DFT results

formula  symmetry  system  functional  remark  result  lab value
SnCaBa₂Te₄  P2/m  -  DFT-r2SCAN  -  calculated widest gap in the density of states around EF 1.807 eV; calculated energy separation between the highest filled and lowest empty states 1.807 eV  -
CdIrF6  R-3  -  DFT-r2SCAN  -  mean combined spin moment of each Ir atom and the polarization it induces 1 μ_B  -
La2N2S  C2/c  -  DFT-r2SCAN  -  square root of the a-axis mean-square displacement of S at 298 K 0.080 Å; S rms displacement from equilibrium along b, ⟨u_b²⟩^(1/2), at 298 K 0.088 Å; rms thermal displacement of S atoms parallel to c at 298 K 0.084 Å  -
NbTe₅  Cmcm  -  rev-vdW-DF2  -  N(E) within ~0.4 eV of EF 0.472 states/eV per atom  -
CuCd2GaS4  I-4  on the lattice of CuHg2GaS4  DFT-r2SCAN  -  lowest zone-center optical phonon frequency (negative if imaginary) 62.75 cm^-1  -
CdK₂BrCl₃  Immm  -  DFT-HSE06  -  calculated minimum direct band gap 4.80 eV; calculated SOC-corrected band gap 4.18 eV  -
Ga₅Ni  I4/mcm  -  DFT-r2SCAN  -  orbital-resolved DOS at EF for Ni 3d (eV⁻¹ per Ni atom) 0.28; orbital-resolved DOS at EF for Ga 4s (eV⁻¹ per Ga atom) 0.064; orbital-resolved DOS at EF for Ga 4p (eV⁻¹ per Ga atom) 0.12  -
Al₄Zn₃CaLi  P4/mmm  spin-orbit: if heavy  DFT-r2SCAN  -  ρph(300 K) along the best-conducting direction (r2SCAN, SOC-corrected where applicable) 13.98 uOhm cm; resistivity along the most resistive direction divided by that along the least resistive (r²SCAN, any spin-orbit correction included) 2.03; phonon-limited resistivity at 77 K from the Ziman formula (r2SCAN, including any spin-orbit correction) 2.45 uOhm cm; phonon-limited TCR at 300 K (r2SCAN, including any SOC correction) 0.374 % per K; r2SCAN Drude scattering time τ of electrons at 300 K, including any SOC correction 11.0 fs; unscreened plasma frequency (r2SCAN, spin-orbit corrected where applicable) 5.15 eV  -
Al₅VTi₆  P2/m  -  DFT-r2SCAN  -  volume per atom 15.9 Å3/atom  -
SnCuNi  P4₂/mmc  -  DFT-r2SCAN  -  unscreened intraband plasma energy 6.06 eV; lowest bare plasma energy over all polarisations 5.05 eV; energy of the lowest plasmon mode 14.04 eV; solar absorptance αs (opaque) 39 %; visible light transmittance of a 10 nm film 31 %; spectral width of the indefinite-permittivity range 0.00 eV  -
Co₂MnSn(100) deposited on ThOSe(001)  -  -  r2SCAN+rVV10  this method failed a lab check: work of separation  work per unit area to separate the interface into two free surfaces 2.33 J/m²  -
LaY2Ir7Cu2  R-3m  -  DFT-r2SCAN  -  small-sphere absorption in water over the 400–700 nm range 13 μm²/μm³; small-sphere absorption in water over the 700–1350 nm range 3.0 μm²/μm³  -
Nb₃Si(100) deposited on BaTe(100)  -  -  r2SCAN+rVV10  -  shortest interatomic distance across the interface 2.93 Å; interfacial dipole 1.11 eV  -
tetragonal GaMn₃  -  +2% uniaxial strain parallel to [001]  WC  -  total magnetic moment per atom 0.45 μB/atom  unstrained GaMn3 (D022, I4/mmm): saturation moment per atom 0.26 μB
Rh₃TmC  Pm3̄m  -  DFT-r2SCAN  -  density of states at the Fermi level 0.081 per eV per atom  -
MnTaO3F  P-1  -  r2SCAN+U  -  effective mass of holes at 13° to the b-axis 6.3 m0; hole eff. mass (19° from a) 8.2 m0; m* of holes at 16° from the normal to (001) 9.1 m0  -